DFT results

According to r2SCAN+U+rVV10, tetragonal K$_{2}$MnCrCl$_{6}$ (space group I4/m, No. 87) has an energy above hull of 19 meV/atom and a density of 2.72 g/cm³.

According to r²SCAN, orthorhombic Sr$_{2}$CaMoO$_{6}$ (space group Pmmn, No. 59) has an energy above hull of 63 meV/atom, a cohesive energy of 5.70 eV/atom and a density of 4.76 g/cm³.

According to r2SCAN+rVV10, triclinic C$_{11}$H$_{11}$IN$_{2}$O$_{2}$ (space group P$\bar{1}$, No. 2) has an energy above hull of 292 meV/atom, a cohesive energy of 4.83 eV/atom, a density of 1.99 g/cm³ and a formation energy with spin-orbit coupling of -0.112 eV/atom.

According to r²SCAN, YMoN3 (space group Cmcm) has an energy above hull of 16 meV/atom, a cohesive energy of 5.92 eV/atom and a density of 5.57 g/cm³.

At the r2SCAN+rVV10 level, rhombohedral FrCeS$_{2}$ (space group R$\bar{3}$m, No. 166) shows an energy above hull of 0.0 meV/atom, a density of 5.49 g/cm³ and a formation energy with spin-orbit coupling of -2.085 eV/atom.

At the r2SCAN+U level, CoP3O9 (space group Pccn) shows an energy above hull of 0.0 meV/atom and a density of 3.02 g/cm³.

According to r2SCAN+U, RbUGeO5 (space group C2/c) has an energy above hull of 32 meV/atom and a density of 5.98 g/cm³.

At the r²SCAN level, Ta8O13(SO4)8 (space group R-3) shows an energy above hull of 0.0 meV/atom, a cohesive energy of 5.62 eV/atom, a density of 4.89 g/cm³ and a formation energy with spin-orbit coupling of -2.088 eV/atom.

At the r2SCAN+rVV10 level, InTiPSe5 (space group C2/m) shows an energy above hull of 135 meV/atom, a cohesive energy of 3.69 eV/atom and a density of 4.54 g/cm³.

According to r2SCAN+U, BaNi2In8O15 (space group Cmc21) has an energy above hull of 21 meV/atom and a density of 6.93 g/cm³.

According to r2SCAN+U, trigonal SrCoPuO$_{6}$ (space group P$\bar{3}$1c, No. 163) has an energy above hull of 102 meV/atom and a density of 6.47 g/cm³.

At the r2SCAN+rVV10 level, orthorhombic Ca$_{3}$SnSe$_{4}$ (space group Cmmm, No. 65) shows an energy above hull of 39 meV/atom, a cohesive energy of 4.45 eV/atom, a density of 4.37 g/cm³ and a formation energy with spin-orbit coupling of -1.828 eV/atom.